DFT results

Within r²SCAN, PrNdO2(CN2) in P3m1 (remark: 4f levels left out) is found to have an E_above_hull of 1 meV per atom and a mass per unit volume of 5.31 g/cm^3.
orthorhombic LaYPd₃ in Cmcm was studied in r²SCAN, where its ε2^inter(0.5 eV) equals 66, its ε2^inter(0.75 eV) equals 36, its ε2^inter(1 eV) equals 22, its ε2^inter(1.25 eV) equals 19, its ε2^inter(1.5 eV) equals 16 and its ε2^inter(2 eV) equals 15.
cubic Mg₃Dy in Fm3̄m was studied in PBEsol (remark: not the ground state; doubtful: the run may have ended in a false, metastable or unconverged electronic or spin state), where its formation energy from the elements equals 0.0 eV/atom.
orthorhombic NaAgHgBr₄ in Imma was studied in r²SCAN+rVV10, where its first-neighbor distance r(Hg–Br) equals 2.65 Å, its first-neighbor distance r(Ag–Br) equals 2.82 Å and its first-neighbor distance r(Na–Br) equals 2.90 Å.
Within r²SCAN+rVV10 with HSE06 band edges, Y vacancy in Y2TeSe2 in Immm (in the growth that favours it most) is found to have a midgap formation energy of 2.81 eV.
Within r²SCAN+rVV10, In(101) on B-ended MgB2(0001) (aluminium diboride structure) is found to have a work of interfacial separation per unit area of 2.34 J m⁻², an interfacial work of adhesion (bounded above by 2γ of the metal) of 1.03 J m⁻², a Young's contact angle of 0 degrees and an interface spacing of 2.20 Å.
Within r²SCAN with HSE06 band edges, monoclinic K₃NaTh₂O₆ in C2/c is found to have a p-type Fermi-level pinning energy relative to the valence band maximum of 1.02 eV and an EC − EF at the n-type dopability limit of 0.88 eV.
Within r²SCAN, cubic NaRa₂NpO₆ in Fm3̄m is found to have an E_above_hull of 0.0 meV per atom, a crystal binding energy relative to isolated atoms of 5.40 eV/atom, a mass per unit volume of 8.20 g/cm^3 and a ΔHf (incl. SOC) of -2.902 eV/atom.
Within r²SCAN+rVV10, monoclinic AlCrTe₄ in P2/m is found to have a plasma frequency of 3.07 eV, an rms electron group velocity at EF of 3.93 ×10⁵ m/s, a λ × ρ0 of 21.7 ×10⁻¹⁶ Ω m², a lowest free-carrier plasma energy of 2.43 eV, a max. plasma freq. of 3.74 eV and a ρ × λ (best axis) of 15.0 ×10⁻¹⁶ Ω m².
Within strained cells' stresses (r²SCAN), orthorhombic Cu₂CdSiS₄ in Pmn2₁ is found to have an input longitudinal modulus for the AMSET calculation of 122 GPa.
Within r²SCAN, the (001) stannite Cu₂HgGeS₄ surface (remark: may be polar) is found to have a surface formation energy of 1.0 J m⁻².
Within r²SCAN, tetragonal Ho₁₂Pt₇In in I4/mcm is found to have a number of 5p electrons per indium atom in filled states of 2.5 and a normalized first moment of the occupied In 5p projected density of states about EF of -1.73 eV.
Li vacancy in Li3NbO4 in P2/c (site 2f at 0.5 0.87 0.25, in the growth that favours it most) was studied in r²SCAN with HSE06 band edges (remark: further charges may be stable), where its midgap formation energy equals 0.35 eV.
monoclinic Ba₂CuMgV₂F₁₄ in C2/c was studied in r²SCAN+U, where its net magnetic moment μ equals 0.1 μB/atom.
tetragonal Zr₂Ag₃ in P4/nmm ((100) plane strained biaxially by +2%, remaining dimensions unchanged) was studied in r²SCAN (remark: without LO-TO splitting), where its highest phonon wavenumber at q = 0 (without LO–TO splitting) equals 204 cm-1.
full-Heusler NbFe2Al in Fm-3m was studied in HSE06, where its unit-cell parameter a equals 5.846 Å, its mass per unit volume equals 7.698 g/cm^3, its average nearest-neighbor distance ⟨dNN⟩ equals 2.531 Å, its minimum first-shell coordination distance d_min of Nb equals 2.531 Å and its maximum distance from Nb to its first-shell neighbors equals 2.531 Å.
Within r²SCAN+rVV10, bilayer ScOI (remark: this method failed a lab check: normal stiffness) is found to have a normal stiffness of 37.8 GPa/nm.
monoclinic NaCr(CO₃)(SO₄) in P2₁ was studied in r²SCAN+U, where its [101] hole mass equals 6.3 m0 and its hole effective mass along the b axis equals 15 m0.
The P–F complex (P_Si–F_C) in 4H-SiC was studied in r²SCAN, where its trap level Et − Ev (2+/3+) equals -0.06 eV, its trap level Et − Ev (+/2+) equals 1.55 eV and its trap level Et − Ev (0/+) equals 2.10 eV.
Au-197 Moessbauer spectrometry of cubic LuMgAu₂ in Fm3̄m was studied in r²SCAN, where its ΔEQ(Au) equals 0.00 mm/s.
Ti2TaBi in P4/mmm was studied in r²SCAN, where its calculated Eg equals 0.0 eV.
Within r²SCAN, the (032) surface of Ag2ZnSnS4 in Pc (remark: perhaps lowered by a distortion) is found to have a surface formation energy of 0.4 J m⁻².
BaPdO3 in P6322 was studied in SCAN+rVV10 (remark: doubtful), where its electron effective mass equals 2.02 m0.
Within PET-OMat-S (machine-learned potential), hexagonal YPt₂Si in P6₃/mmc is found to have a volume of 18 Å³/atom.